Computed values

Crystal, Symmetry, Theory, Maximum spin moment within an atomic sphere [μ_B]
monoclinic Rb₃NaNp₂Se₆, C2/m, r²SCAN+rVV10, 3.06
BaMg2CoGa, P4/mmm, r2SCAN, 1.18